According to DFT (r2SCAN), interstitial H next to interstitial H in monoclinic HfO2 (space group P21/c) has a complex binding energy (positive means attraction) for (H_i-H_i) (q = +2) from H_i (q = +1) + H_i (q = +1) of -0.15 eV, a complex binding energy (positive means attraction) for (H_i-H_i) (q = 0) from H_i (q = -1) + H_i (q = +1) of 1.09 eV and a complex binding energy (positive means attraction) for (H_i-H_i) (q = -2) from H_i (q = -1) + H_i (q = -1) of -0.09 eV.